DFT results

compound, symmetry, method, V/N [Å³/atom]
tetragonal SrHfPt2Al, No. 119, r²SCAN, 22
rhombohedral Ca2GeI6, No. 166, HSE06+D3(BJ), 37
orthorhombic Cr3TeSe2, No. 63, r²SCAN+rVV10, 20
orthorhombic CaBi4Nb2O11Te, No. 26, r²SCANh, 15
monoclinic In2Ga2SbAs3, No. 8, HSE06, 27
tetragonal Zr4O5N2, No. 108, r²SCAN, 12
tetragonal Sr3ZnN2O, No. 123, LDA, 17
orthorhombic Na2MnSi2O6, No. 58, r²SCAN+U, 12